crystal	space group	case	method	remark	result
ordered Rb0.5Li0.5Cl	P4/nmm	-	DFT-HSE06	-	theoretical smallest direct gap 6.447 eV
KBPO4F	Cc	holes in the valence band	r2SCAN+SOC	The holes are so heavy that they may hop rather than move in bands, which the calculation assumes	(S²σ/τ)_max at T = 300 K 3.8 ×10¹⁰ W/(m K² s); (S²σ/τ)_max at T = 600 K 3.1 ×10¹⁰ W/(m K² s); (S²σ/τ)_max at T = 900 K 3.0 ×10¹⁰ W/(m K² s)
V3Al2C2N3	R3m	-	DFT (LDA)	-	mean density of states in a window of roughly ±0.2 eV centred on EF 0.381 states/eV per atom
VNi3Al2	P4/mmm	-	DFT-r2SCAN	-	average Bader charge of V 0.99 e; average Bader charge of Ni -1.58 e; average Bader charge of Al 1.88 e
FrGdMnSe3	Cmcm	-	r2SCAN+rVV10 shifted to the HSE06 gap	-	long-wavelength index of refraction 2.27; ion-clamped dielectric constant 5.15; refractive index at 589 nm 2.41; long-wavelength birefringence 0.161; optical birefringence at 589 nm 0.230; Abbe number 11
RbKSnSe3	P-1	-	r2SCAN+rVV10	-	valence-band hole effective mass at an angle of 11° to a 0.65 m₀; hole mass 8° off the c-axis 6.1 m₀; effective hole mass at 6 degrees from the direction perpendicular to the a–c plane 16 m₀
CuAgGa2Se4	I-4	-	PET-OMAD-S (machine-learned potential)	-	mean atomic volume 23 A^3/atom
BaAgScF6	P-31c	holes in the valence band	HSE06+SOC	The holes are so heavy that they may hop rather than move in bands, which the calculation assumes	(S²σ/τ)_max at T = 300 K 1.1 ×10¹⁰ W/(m K² s); (S²σ/τ)_max at T = 600 K 0.75 ×10¹⁰ W/(m K² s); (S²σ/τ)_max at T = 900 K 0.54 ×10¹⁰ W/(m K² s)
Pd14ZnAl	P4/mmm	-	DFT-r2SCAN	-	ΔHf -0.3 eV/atom
Ti2ZnAl3	Cmmm	-	DFT-r2SCAN	-	modulus of rigidity (G) 87.3 GPa; elastic modulus (E) 210 GPa; Poisson's ratio ν 0.20; calculated density 4.33 g/cc; bulk modulus (K) 117 GPa; universal elastic anisotropy (AU) 0.26
LaCu2Zn10	P-1	neutral oxygen interstitial (O_i), cell size N_atoms = 26	DFT-HSE06	-	mean density of states in a window of roughly ±0.4 eV centred on EF 0.263 states/eV per atom
YH2Cl	P6/mmm	-	PET-MAD-S 1.6 (machine-learned potential)	-	ΔHf -1.3 eV/atom
Ag2MgGeS4	I-4	-	ensemble Monte Carlo (on r2SCAN's valleys corrected by HSE06)	-	electron drift velocity reduction from E_peak to 2E_peak 25 %; peak drift velocity vp of electrons 1.57 10⁷ cm/s; electric field to reach 90% of the maximum electron drift velocity 51 kV/cm; longitudinal electron mobility (∥ E, Monte Carlo) 440 cm²/(V s); electric field at peak electron drift velocity 71 kV/cm; average electron energy at 100 kV/cm 0.339 eV
amorphous Ge38Se40Te22	-	-	r2SCAN+rVV10	a learned potential made the glass; this method failed its lab check; its conductivities tend to be low	kAF (T = 300 K) 0.149 W/mK; thermal diffusivity κ/(ρc) at 300 K 0.116 mm²/s
C14H14Zr	Cc	-	r2SCAN+rVV10	-	electric field gradient Vzz at Zr 8.14 ×10²¹ V/m²; η of the EFG at Zr 0.06; magnitude of the Zr quadrupole coupling constant 34.7 MHz; Zr NQR frequency ν_NQR (highest line) 10.4 MHz
Ba3Sr4(BO3)3F5	P63mc	-	r2SCAN shifted to the HSE06 gap	-	optical absorption edge at 1 μm⁻¹ (direct transitions only) 6.66 eV; theoretical absorption onset energy minus bandgap 0.47 eV; optical absorption edge at 10 μm⁻¹ (direct transitions only) 7.37 eV; direct-transition absorption coefficient α(589 nm) 0.00 per μm; ideal solar cell efficiency η (thickness L = 0.5 μm, direct absorption) 0.0 %
ScAuIn	P-62m	-	DFT-r2SCAN	-	density of states at the Fermi level with spin-orbit coupling 0.23 per eV per atom
K4ZnAs2	R-3m	As on Zn's site	r2SCAN+rVV10 with HSE06 band edges	-	ZPL of the conduction-band-to-defect transition (initial charge state +1) 1.05 eV; relaxation energy for electron capture in charge state +1 0.43 eV; average phonon energy ⟨ħω⟩ for electron trapping at a defect of charge +1 22 meV; lower bound on the electron–phonon coupling strength (Huang–Rhys S) for electron capture at defect charge +1 19.0; classical CC-diagram barrier to nonradiative electron trapping by a defect of charge +1 0.23 eV; Eem (radiative e⁻ capture, initial charge +1) 0.63 eV
SrGaF5	P212121	-	DFT-r2SCAN	-	conduction-band effective mass along a 0.57 m₀; effective electron mass in the c direction 0.59 m₀; me*[010] 0.59 m₀
CsMnSn3O8	P1	-	r2SCAN+U	-	theoretical band gap Eg 1.5 eV
C30H24N6	P-1	-	r2SCAN+rVV10	-	2p-projected electron count per C site in the occupied bands 2.7; normalized first moment of the occupied C 2p projected density of states about the VBM -5.23 eV; 1s-projected electron count per H site in the occupied bands 0.7; normalized first moment of the occupied H 1s projected density of states about the VBM -5.76 eV; 2p-projected electron count per N site in the occupied bands 3.4; normalized first moment of the occupied N 2p projected density of states about the VBM -4.06 eV
FeCo6Ga5	Cmmm	-	DFT-r2SCAN	-	average QTAIM atomic volume of Fe 10.6 Å^3; average QTAIM atomic volume of Co 11.9 Å^3; average QTAIM atomic volume of Ga 11.5 Å^3
LiZrO(PO4)	C2/c	-	DFT-r2SCAN	-	mh* (∥ c) 0.28 m₀
CsFe4Te4	Pmmm	-	DFT-r2SCAN	-	theoretical minimum vertical gap between the valence and conduction bands 0.46 eV